Simulation summary

Ba4 Ga3 In3 Si2 (space group #44); DFT (PBEsol); volume of the unit cell (24 atoms): 708.7 Å³; volume per atom: 29.53 Å³
Al1 In1 O3 (space group #194); LAK; volume of the conventional unit cell: 110.9 Å³; number of atoms in the cell: 10; volume per atom: 11.09 Å³
CaLaCuTe3 (space group Cmcm); r2SCAN+rVV10; unit cell volume: 724.8 Å³; number of formula units Z: 4
Cs1 F6 Ir1 (space group #166); DFT (PBEsol); unit cell volume (hexagonal axes, Z = 3): 439.2 Å³
Co1 Ge4 Pt7 (space group #6); DFT (PBEsol); volume of the unit cell (12 atoms): 176.3 Å³
As3 In5 Sb2 (space group #160); MACE-MPA-0+D3(BJ) (machine-learned potential); unit cell volume (hexagonal axes, 30 atoms): 933.9 Å³; volume per atom: 31.13 Å³
As1 Ga2 In2 Sb3 (space group #156); DFT (PBEsol); cell volume V: 240.5 Å³; number of atoms in the cell: 8; volume per atom: 30.07 Å³
B2 Be2 Ca1 O6 (space group #1); r2SCAN meta-GGA; unit cell volume (11 atoms): 93.17 Å³
Au4 Ga1 In2 Sr2 (space group #139); r2SCAN meta-GGA; cell volume V (Z = 2): 434.9 Å³
Rh2 Ru1 V3 (space group #65); r2SCAN meta-GGA; unit cell volume (Z = 4): 325.7 Å³; volume per atom: 13.57 Å³
CaMoO4 (space group I41/amd); r2SCAN meta-GGA; volume of the conventional unit cell (24 atoms): 359.5 Å³
RbU(SO4)2 (space group P63/mmc); r2SCAN+U; unit-cell volume (24 atoms): 346.3 Å³
Al3 C1 Ta3 (space group #227); r2SCAN meta-GGA; unit cell volume: 1616 Å³; number of atoms in the cell: 112
rock-salt AlN; HSE12; volume of the unit cell (Z = 4): 64.87 Å³; volume per atom: 8.108 Å³
Ag1 Pd2 Zn1 (space group #123); MACE-MPA-0 (machine-learned potential); cell volume V (Z = 1): 62.37 Å³; volume per atom: 15.59 Å³
Cl2 Na2 Nb4 O5 (space group #139); r2SCAN meta-GGA; volume of the unit cell (26 atoms): 395.5 Å³; volume per atom: 15.21 Å³